Calculated properties

[r2SCAN + SOC] NaPF6·H2O in #52: r2SCAN band gap with spin-orbit coupling = 7.37 eV
[r2SCAN + SOC] CsKCeBr6 in #163: r2SCAN band gap with spin-orbit coupling = 1.40 eV